First-principles data

| Compound | Symmetry | Functional | Result |
|---|---|---|---|
| MgGeP$_2$O$_8$ | C2/m, No. 12 | r2SCAN+D3(BJ) | unit cell volume (24 atoms) 247.1 Å³; volume per atom 10.29 Å³ |
| Pt$_3$Ag$_3$Au | P6$_3$/m, No. 176 | DFT (r2SCAN) | unit cell volume 228.8 Å³; number of formula units Z 2 |
| La3ZnBr3 | Pm-3m | DFT (r2SCAN) | unit cell volume 230.5 Å³; number of atoms in the cell 7; volume per atom 32.93 Å³ |
| U$_2$Ru$_3$Si$_5$ | C2/c, No. 15 | DFT (r2SCAN) | unit cell volume (Z = 4) 656.8 Å³ |